Formula & Symmetry & System & Functional & Remark & Result \\
\hline
Zr4InSi & P4/mcc & - & r2SCAN & - & energy width ΔE of the hyperbolic window 0.00 eV; average imaginary part of the interband relative permittivity (800–2500 nm) 34 \\
C2H8Cl2CuN4 & C2/c & - & r2SCAN+rVV10 shifted to the HSE06 gap & - & n(589 nm) at 56° from c 1.59; real part of the refractive index for E ∥ b at 589 nm 1.91; refractive index n at 26° from [100] (λ = 589 nm) 1.93 \\
Al6Tl4TiHf & Amm2 & - & PBEsol & - & DOS near EF (about ±0.4 eV) 0.504 states/eV per atom; configurational energy (I-42m ordering taken as zero) -1.009 meV per atom \\
IrHf2 & I4/mmm & - & HSE06 & - & theoretical band gap 0.00 eV \\
C12H10Cd2N16 & P-1 & - & r2SCAN+rVV10 & - & energy above the convex hull 335 meV per atom; cohesive energy of the solid 4.70 eV/atom; crystal density 2.25 g/cm³ \\
Al2MgSe2S2 & R-3m & - & diffusion Monte Carlo on cohesion (with LDA's fixed nodes) & - & E_coh (DMC) 4.14 eV/atom \\
In2SrP2 & P6_3/mmc & As-on-P substitution, in the growth that favours it most & r2SCAN+rVV10 with HSE06 band edges & - & formation energy in the 0 charge state with the Fermi level at the valence band maximum 0.01 eV \\
C20H28CoNa2O26 & P-1 & - & r2SCAN+U+rVV10 & - & per-atom electron population of the occupied O(2p) states 4.8; normalized first moment of the occupied O 2p projected density of states about the VBM -4.07 eV \\
Li3InAs2 & Ibam & - & r2SCAN shifted to the HSE06 gap & - & theoretical absorption onset relative to the band gap 0.89 eV; direct-transition absorption onset at α = 10 × 10⁴ cm⁻¹ 2.21 eV; α at 589 nm (direct transitions only) 4.6 per μm; ideal PCE at 0.5 μm absorber thickness (direct transitions only) 10.8 % \\
IrCsF6 & R-3 & - & r2SCAN & - & density of states effective mass for electrons 47 m₀; effective density of states for electrons at T = 300 K 8e+21 per cm³; spacing of the two lowest conduction bands in the spin channel of the CBM 0.00 eV; valence-band density-of-states effective mass 37 m₀; valence-band effective DOS at 300 K 5.6e+21 per cm³; energy offset ΔE to the next same-spin valence band 0.52 eV \\
CdZnSe2 & P-4m2 & Se on Zn's site & r2SCAN+rVV10 with HSE06 band edges & further charges may be stable & 0–0 transition energy for electron capture starting from charge state +1 1.39 eV; relaxation energy E_rel (electron capture, initial charge +1) 0.50 eV; mean phonon energy of the q → q − 1 electron-capture transition with q = +1 19 meV; lower bound to the Huang-Rhys S factor for electron capture at a centre in charge state +1 26.0; classical ΔEb for nonradiative electron capture at charge +1 0.40 eV; Eem (radiative e⁻ capture, initial charge +1) 0.89 eV \\
Hf2InBiO8 & P2 & - & r2SCAN & - & bulk modulus B 153 GPa \\
GaSrGe2 & P-3m1 & - & r2SCAN & - & enthalpy of formation -0.46 eV/atom \\
Ge31Sb22Se47 glass & - & - & r2SCAN+rVV10 & a learned potential made the glass & mass per unit volume 5.058 g/cm³; Young's modulus E 26.6 GPa; average CN 2.88; average bond distance 2.554 Å; energy of formation -0.0996 eV/atom \\
Y2Mg2Ge3 & C2/m & - & r2SCAN & - & mean Bader charge on yttrium atoms 1.68 e; mean Bader charge on magnesium atoms 1.52 e; mean Bader charge on germanium atoms -2.13 e \\
La8Bi3Te4Se & R-3m & neutral La vacancy (next to 3 Bi and 3 Te), 32-atom cell, from the pure elements & OFR2 & doubtful: it includes the strain energy of another functional's geometry & E_f 2.58 eV \\
CrPbTlCl6 & P312 & - & r2SCAN+U+rVV10 & - & average atomic basin volume of thallium from Bader analysis 32.6 Å3; average atomic basin volume of lead from Bader analysis 24.8 Å3; average atomic basin volume of chromium from Bader analysis 9.2 Å3; average atomic basin volume of chlorine from Bader analysis 31.8 Å3 \\
PdCsH & Cmcm & - & r2SCAN+rVV10 & - & cell volume per atom 25.5 Å³/atom \\
C18H14MnN8O4 & P-1 & - & r2SCAN+rVV10 & - & per-atom electron population of the occupied Mn(3d) states 5.2; normalized first moment of the occupied Mn 3d projected density of states about the VBM -1.71 eV; per-atom electron population of the occupied C(2p) states 2.5; normalized first moment of the occupied C 2p projected density of states about the VBM -6.09 eV; per-atom electron population of the occupied O(2p) states 4.6; normalized first moment of the occupied O 2p projected density of states about the VBM -5.54 eV \\
Cu2RbH3 & Cmcm & - & r2SCAN & - & conduction-band effective mass along c 0.30 m₀; electron effective mass along a 0.52 m₀; electron mass parallel to the b-axis 0.72 m₀ \\
Bi2In5YO14 & C2/m & - & r2SCAN & doubtful: the cell and its end members may not have kept one structure & alloy formation enthalpy from the Cmcm parent compounds Y3BiO7 and In3BiO7 -17.14 meV per atom \\
RhSe3O9 & Cc & - & r2SCAN & - & valence-band effective DOS at 300 K 3.1e+20 per cm³; energy offset ΔE to the next same-spin valence band 0.10 eV; absolute VBM↑–VBM↓ separation 0.12 eV \\
LaCa3Se4 & I4/mmm & - & r2SCAN+rVV10 & - & optical reflectivity R at 450 nm 15 %; optical reflectivity R at 550 nm 9 %; optical reflectivity R at 633 nm 8 %; optical reflectivity R at 650 nm 8 % \\
C8H10N14O4 & P-1 & - & r2SCAN+rVV10 & - & bulk modulus B 18 GPa \\
TiFeRhAl & F-43m & at 600 K & r2SCAN & - & 100 × F_cubic/F_harmonic at classical thermal displacements 13; 100 × τ_4ph⁻¹/τ_total⁻¹ for heat-carrying modes 9; tunnelling contribution as a percentage of thermal conductivity 1 \\
V2W3 & P-1 & - & r2SCAN & - & colour parameter L* 79; a* coordinate in CIELAB color space 1; color parameter b* 1; C*ab 2 \\
SnAg5Mg4 & P4/mmm & - & r2SCAN & - & mean Bader charge on magnesium atoms 1.56 e; mean Bader charge on silver atoms -1.25 e; mean Bader charge on tin atoms 0.04 e \\
PdTe2 & Cmc2_1 & - & r2SCAN+rVV10 & - & C44 5.7 GPa; C55 5.9 GPa; C66 26.1 GPa \\
Sr2PdUO6 & C2/m & - & r2SCAN & - & energy offset between the first and second valence bands 0.11 eV \\
Au2Pt2Sr3Ge4 & Immm & - & r2SCAN & - & unscreened plasma frequency 3.87 eV; √⟨v_F²⟩ 5.26 ×10⁵ m/s; λ × ρ0 18.4 ×10⁻¹⁶ Ω m²; smallest principal plasma frequency 1.96 eV; largest principal plasma frequency 4.60 eV; ρ × λ (best axis) 13.0 ×10⁻¹⁶ Ω m² \\
ScZr2Ru3 & P4/mmm & - & r2SCAN & - & ε2 at 3 eV excluding the intraband (Drude) term 19; ε2 at 5 eV excluding the intraband (Drude) term 13 \\
W2Ag3Na3O6F6 & R-3 & O on the F site & r2SCAN with HSE06 band edges & further charges may be stable & acceptor ionization energy (0/−) 1.28 eV; (0/−) acceptor level below the conduction band 2.74 eV \\